First-principles data

Formula & Symmetry & Theory & ρa(300 K) [μΩ-cm] & Resistivity ρc at T = 300 K [μΩ-cm] \\
\hline
tetragonal Pd5InS & P4/mmm, #123 & DFT (r2SCAN) & 46 & 33 \\